DFT results

Crystal  Space group  Functional  Remark  Result
CsCa4As3  P4/mmm  DFT-r2SCAN  -  unit cell volume 291.3 Å³; number of atoms in the cell 8
CrTiW  I4mm, tetragonal  DFT-r2SCAN  -  volume of the unit cell (6 atoms) 86.94 Å³
GaLi<sub>8</sub>Sr  Fm-3m, cubic  DFT-r2SCAN  -  unit cell volume (40 atoms) 1026 Å³
AgCu<sub>2</sub>  I4/mmm, tetragonal  SevenNet-l3i5 (machine-learned potential)  -  unit cell volume 83.99 Å³; number of formula units Z 2
MoPdV  P4/nmm, tetragonal  PET-OMAD-S (machine-learned potential)  -  unit cell volume 85.88 Å³; number of atoms in the cell 6
CaLu<sub>3</sub>Pd<sub>4</sub>  Im-3m, cubic  DFT-r2SCAN  -  cell volume V 322.7 Å³; number of atoms in the cell 16; volume per atom 20.17 Å³
BNi<sub>6</sub>Sn<sub>2</sub>  P-62m, hexagonal  DFT-PBE  -  volume of the conventional unit cell 114.3 Å³; number of atoms in the cell 9
Fe3GeO4  I-42m  DFT-PBEsol  not the ground state  unit cell volume 200.1 Å³; number of formula units Z 2
Ga2AlSbTe3  Cm  DFT-r2SCAN  -  unit cell volume 440.0 Å³; number of formula units Z 2; volume per atom 31.43 Å³
BFe<sub>3</sub>GaY  P6/mmm, hexagonal  DFT-r2SCAN  -  conventional cell volume (12 atoms) 163.9 Å³
alumina  P6<sub>3</sub>/mmc, hexagonal  SCAN+rVV10  -  unit cell volume (10 atoms) 89.51 Å³
MoN<sub>4</sub>Sc<sub>3</sub>  I-43m, cubic  r2SCAN+rVV10  -  unit cell volume 692.5 Å³; number of formula units Z 8; volume per atom 10.82 Å³
HfHg<sub>4</sub>TiZr<sub>2</sub>  P4/mmm, tetragonal  DFT-PBEsol  -  volume of the conventional unit cell 158.2 Å³; number of atoms in the cell 8; volume per atom 19.78 Å³
CGe<sub>2</sub>  P3m1, trigonal  DFT-PBE  -  unit cell volume 181.6 Å³; number of atoms in the cell 12
NbTa<sub>4</sub>Ti  F-43m, cubic  DFT-PBEsol  -  unit cell volume 440.7 Å³; number of formula units Z 4
LaPmRb<sub>2</sub>Se<sub>4</sub>  P2/m, monoclinic  r2SCAN+rVV10  -  volume of the conventional unit cell 261.5 Å³; number of atoms in the cell 8